Calculated properties

- Au<sub>3</sub>Ba<sub>4</sub>Si<sub>20</sub> [Pm-3n]: DFT-r2SCAN nearest-neighbour spacing d(Si–Si) 2.40 Å, nearest-neighbour bond length d(Au–Si) 2.47 Å, nearest-neighbour bond length d(Ba–Si) 3.33 Å
- GeILa [P-3m1]: r2SCAN+rVV10 (remark: metallic, and in good metals electrons carry most of the heat) ratio of bulk to shear moduli (K/G) 2.48, longitudinal sound velocity 2.73 km s⁻¹, transverse acoustic velocity 1.40 km s⁻¹, v<sub>m</sub> 1.57 km s⁻¹, Debye temperature T<sub>D</sub> 146 K, minimum lattice thermal conductivity 0.30 W/(m·K)
- AmAu4 intermetallic [No. 139]: DFT-r2SCAN number of 6d electrons per americium atom in filled states 2.1, DOS-weighted average of E − E<sub>F</sub> over occupied Am 6d states -3.50 eV, number of 5f electrons per americium atom in filled states 6.7, DOS-weighted average of E − E<sub>F</sub> over occupied Am 5f states -0.45 eV, number of 5d electrons per gold atom in filled states 9.7, DOS-weighted average of E − E<sub>F</sub> over occupied Au 5d states -4.29 eV
- Ca<sub>2</sub>InO<sub>6</sub>Ta [P2<sub>1</sub>/c]: DFT-r2SCAN energy above the convex hull 0.0 meV/atom, cohesive energy E<sub>c</sub> 6.14 eV per atom, density 6.28 g/cm3, formation energy per atom including spin-orbit coupling -2.979 eV per atom
- Ag<sub>2</sub>Ta [Immm]: DFT-r2SCAN bulk modulus 158 GPa
- strontium zirconium selenide [Pnma]: HSE06 with spin–orbit coupling undoped conductivity σ divided by scattering time τ at 600 K 0.0040 ×10¹⁸ per Ω m s, undoped conductivity σ divided by scattering time τ at 900 K 0.067 ×10¹⁸ per Ω m s
- Mg<sub>2</sub>P<sub>4</sub>SiSn [I-4], Al incorporated on the Mg sublattice, lattice site 2a (0 0 0), growth environment most favourable for its incorporation: r2SCAN with HSE06 band edges (remark: further charges may be stable) formation energy ΔE<sub>f</sub> with the Fermi level at the center of the bandgap 0.21 eV
- V3O5F [Pc]: r2SCAN+U rate of change of the band gap with pressure -10.1 meV/GPa, calculated band gap volume deformation potential 2.09 eV, calculated change in the smallest direct energy gap per unit volumetric strain 2.26 eV, logarithmic derivative of the magnetic moment with respect to volume 0.33, bulk modulus B 207 GPa
- film of RhIn on InGaAs<sub>2</sub> (110): DFT-r2SCAN interfacial energy γ 0.80 J/m²
- CsLiSbTl [R3m]: r2SCAN+rVV10 magnitude of e²qQ/h at the Li site 0.213 MHz, highest ν<sub>NQR</sub>(Li) 0.107 MHz, electric field gradient V<sub>zz</sub> at Tl -5.36 ×10²¹ V/m², EFG asymmetry (Tl) 0.00, electric field gradient V<sub>zz</sub> at Sb 3.67 ×10²¹ V/m², EFG asymmetry (Sb) 0.00
- Au<sub>11</sub>BaSi [C2/m]: DFT-r2SCAN absorption cross section per particle volume (C<sub>abs</sub>/V) for a small sphere immersed in water, 400 to 700 nm 24 μm²/μm³, absorption cross section per particle volume (C<sub>abs</sub>/V) for a small sphere immersed in water, 700 to 1350 nm 3.9 μm²/μm³
- AgPtY [Cmcm]: DFT-r2SCAN elastic constant C<sub>44</sub> 24.6 GPa, elastic constant C<sub>55</sub> 49.6 GPa, elastic constant C<sub>66</sub> 49.4 GPa
- Nb4AuGaC2 [P-6m2]: DFT-r2SCAN average QTAIM charge of Nb 1.38 e, average QTAIM charge of Au -1.07 e, average QTAIM charge of Ga -0.69 e, average QTAIM charge of C -1.89 e
- Ti<sub>5</sub>W [R32], using the WAl<sub>5</sub> cell parameters: PBEsol+SOC electronic density of states near the Fermi level (within about 0.2 eV) 1.230 states/eV per atom
- (112)-oriented AlHO<sub>4</sub>Sr<sub>3</sub> surface [I4/mcm], terminated by a half layer of Sr<sub>4</sub>O<sub>2</sub>, with 2 O beneath: DFT-r2SCAN specific surface energy 0.97 J/m²
- ordered Ta<sub>0.5</sub>Nb<sub>0.5</sub>Te<sub>2</sub> [P3m1], (4+4) SL: r2SCAN+D3(BJ) density 8.097 g/cm3, mean nearest-neighbor separation 2.792 Å, cell length a 3.686 Å, unit-cell parameter c 54.69 Å, average distance d<sub>avg</sub> from Nb to the 6 nearest atoms 2.796 Å, average distance d<sub>avg</sub> from Ta to the 6 nearest atoms 2.791 Å